First-principles data

compound  symmetry  method  computed energy gap [eV]
tin monoarsenide  C2/m, No. 12  r²SCAN+rVV10  0.26
Ga3ScLa4O12  P-1, No. 2  DFT-HSE06  6.06
Zn3Be2S4Se  I-4m2, No. 119  AM05  2.80
SnNiCdO4  Imma, No. 74  DFT-HSE06  2.08